DFT results

At the PET-OMAD-S (machine-learned potential) level, BaSn3Te4 (barium tin telluride) in Pm-3m, no. 221 shows a cell volume (8 atoms) of 275.0 Å³ and a volume per atom of 34.38 Å³. According to HSE, SrCa3Cu2Sb2 in P-4m2 has a unit cell volume (8 atoms) of 217.5 Å³ and a volume per atom of 27.19 Å³. According to GGA-PBEsol, CdTe (cadmium telluride) in P6_222, no. 180 (remark: doubtful) has a volume of the conventional unit cell (Z = 3) of 182.2 Å³. At the rev-vdW-DF2 level, Hf3S5Te in P3m1, no. 156 shows a volume of the conventional unit cell (Z = 1) of 208.3 Å³ and a volume per atom of 23.14 Å³. According to r²SCAN, BaAg2SnSSe3 in Cm, no. 8 has a volume of the conventional unit cell (Z = 2) of 440.6 Å³ and a volume per atom of 27.54 Å³. At the r²SCAN level, ZrSi3Ge4 in Cm, no. 8 shows a unit cell volume (16 atoms) of 299.5 Å³. At the PET-OMat-S (machine-learned potential) level, Co3NiSi4 (cobalt nickel silicide) in R3, no. 146 shows a unit-cell volume (hexagonal axes) of 262.9 Å³ and a number of atoms in the cell of 24. At the SevenNet-l3i5 (machine-learned potential) level, HfZrO4 (hafnium zirconium oxide) in P2_1/c, no. 14 shows a unit cell volume of 156.3 Å³ and a number of atoms in the cell of 12. At the PW91 level, rock salt ScN shows a unit-cell volume (8 atoms) of 91.96 Å³. According to r²SCANh, Ti3SnO8 in P2 has a conventional cell volume (12 atoms) of 126.5 Å³. At the Stillinger-Weber (force field) level, Cd2Hg2S3Te in Pc shows a volume of the unit cell of 431.4 Å³, a number of formula units Z of 2 and a volume per atom of 26.96 Å³. At the r²SCAN level, MgScHfTiO6 in R3 shows a volume of the unit cell (hexagonal axes) of 338.7 Å³ and a number of atoms in the cell of 30. According to DFT-LDA, CdI2-type HfSe2 has a conventional cell volume of 69.71 Å³ and a number of atoms in the cell of 3. At the PET-OMat-S (machine-learned potential) level, Cd4SnSe4Te in R3m shows a unit cell volume (hexagonal axes) of 763.6 Å³ and a number of formula units Z of 3. According to HSE, PbCd3S2Te2 in P3m1 has a cell volume V of 257.7 Å³ and a number of formula units Z of 1. According to GGA-PBEsol, RbCuC2 (rubidium copper carbide) in P4_2/mmc, no. 131 has a unit-cell volume of 194.2 Å³, a number of atoms in the cell of 8 and a volume per atom of 24.28 Å³. According to r²SCAN, Ga3Al5P7As in R3m, no. 160 has a volume of the conventional unit cell (hexagonal axes) of 992.7 Å³ and a number of formula units Z of 3. According to GGA-PBEsol, TcPtB in P-3m1 has a volume of the conventional unit cell of 70.86 Å³ and a number of formula units Z of 2. According to r²SCAN+D3, ZrI2 (zirconium iodide) in C2/m, no. 12 has a cell volume (Z = 8) of 799.9 Å³. At the r²SCAN level, VCoSi (vanadium cobalt silicide) in Pnma, no. 62 shows a volume of the unit cell (Z = 4) of 142.9 Å³ and a volume per atom of 11.91 Å³. According to r²SCAN, NbIr2Co in Ama2 has a cell volume V of 223.9 Å³, a number of atoms in the cell of 16 and a volume per atom of 13.99 Å³. According to GGA-PBEsol, La2CF in P-3m1, no. 164 has a cell volume V (8 atoms) of 171.0 Å³. According to GGA-PBEsol, BaZnAgSnGe in Imm2 has a unit-cell volume (10 atoms) of 234.7 Å³. According to r²SCAN+rVV10, MnCu4Sb2 in R-3m has a unit cell volume (hexagonal axes) of 343.6 Å³ and a number of atoms in the cell of 21. At the r²SCAN level, Fe3Ga2Te2 (iron gallium telluride) in C2/m, no. 12 shows a volume of the conventional unit cell of 278.9 Å³, a number of atoms in the cell of 14 and a volume per atom of 19.92 Å³. At the GGA-PBEsol level, Cd3Hg2STe4 in R3m, no. 160 shows a unit cell volume (hexagonal axes, 30 atoms) of 969.5 Å³. According to r²SCAN, AlB2N3 in Imm2 has a unit cell volume of 87.18 Å³, a number of formula units Z of 2 and a volume per atom of 7.265 Å³. According to GGA-PBEsol, CaPdAs (calcium palladium arsenide) in Amm2, no. 38 has a volume of the conventional unit cell (Z = 2) of 124.6 Å³. At the SCAN+rVV10 level, MgCd2ZnTe2S2 in Cmm2, no. 35 shows a cell volume V of 436.6 Å³, a number of formula units Z of 2 and a volume per atom of 27.29 Å³. According to PBEsol+D3(BJ), CsRb3AuICl2 in Pm, no. 6 has a volume of the conventional unit cell of 309.1 Å³ and a number of formula units Z of 1. According to r²SCAN+rVV10, Ti2ReHg intermetallic in P4/mmm, no. 123 has a cell volume (Z = 1) of 66.04 Å³ and a volume per atom of 16.51 Å³. At the AM05 level, MgIn2P2 (magnesium indium phosphide) in P6_3/mmc, no. 194 shows a unit-cell volume of 228.7 Å³ and a number of formula units Z of 2.